L12 ScPt3 (Pm-3m, cubic) by PET-OMat (a learned potential that was trained on PBE), at its own relaxed structure and not DFT's => volume of the unit cell (Z = 1) 64.20 Å³
Ta3Mo (P4/nmm, tetragonal) by HSE => cell volume (Z = 2) 138.5 Å³
ordered ZrIn0.5Al0.25Ga0.25 (P4/mmm, tetragonal) by PET-MAD-S 1.6 (machine-learned potential) => unit cell volume 163.4 Å³, number of atoms in the cell 8
Cu2Al4Bi (I4/mmm) by r²SCAN => conventional cell volume 523.3 Å³, number of formula units Z 4
GdY2Ge4 (Cmcm, orthorhombic) by PBE+U => cell volume 632.8 Å³, number of formula units Z 4
Cs2NaNbOCl5 (I4mm, tetragonal) by GGA-PBEsol => unit cell volume 523.5 Å³, number of formula units Z 2, volume per atom 26.18 Å³
V2CrPt9 (P4/mmm, tetragonal) by r²SCAN => unit cell volume (12 atoms) 177.5 Å³, volume per atom 14.79 Å³
GaSiSe (R-3m) by GGA-PBEsol => volume of the unit cell (hexagonal axes, 18 atoms) 419.8 Å³, volume per atom 23.32 Å³
wurtz-kesterite Cu2ZnSiSe4 by r²SCAN => unit cell volume 338.4 Å³, number of atoms in the cell 16
HfZrO2Se2 (Pmm2, orthorhombic) by GGA-PBEsol => volume of the unit cell 117.2 Å³, number of formula units Z 1, volume per atom 19.53 Å³
MnFe3Pd3Ni (Pmm2) by SevenNet-0 (machine-learned potential) => cell volume 106.0 Å³, number of formula units Z 1, volume per atom 13.24 Å³
Ta4Mo3 (I4mm, tetragonal) by EAM (force field) => cell volume V 236.1 Å³, number of atoms in the cell 14
CaAg4Sb (F-43m) by r²SCAN => unit cell volume 504.2 Å³, number of atoms in the cell 24
Zr2Mn6B (Fm-3m, cubic) by N12 => conventional cell volume 460.7 Å³, number of formula units Z 4
Ca2Pd4Sn3As (P-4m2, tetragonal) by r²SCAN => unit-cell volume (Z = 1) 217.5 Å³
Mn5Al2Si3 (P4/mmm, tetragonal) by r²SCAN => unit cell volume (10 atoms) 125.2 Å³
Hf2N2S (P-3m1) by r²SCAN => cell volume 71.20 Å³, number of atoms in the cell 5
CeAlSi2 (P-3m1, trigonal) by r²SCAN => conventional cell volume 166.7 Å³, number of formula units Z 2
InZr6Al (P4/mmm, tetragonal) by DFT-LDA => unit cell volume 162.8 Å³, number of formula units Z 1, volume per atom 20.35 Å³
ScNi2Zn (Fm-3m, cubic) by r²SCAN => unit cell volume 213.8 Å³, number of formula units Z 4
rock salt SnSe by GGA-PBEsol => unit cell volume (Z = 4) 208.9 Å³
Be6NiO8 (Fm-3m) by r²SCAN => unit cell volume 398.3 Å³, number of atoms in the cell 60, volume per atom 6.639 Å³
ZrGa2 (P6/mmm, hexagonal) by HSE => unit-cell volume (Z = 1) 53.17 Å³
CsI3 (R-3m) by MACE-MPA-0 (machine-learned potential) => unit cell volume (hexagonal axes, Z = 3) 620.5 Å³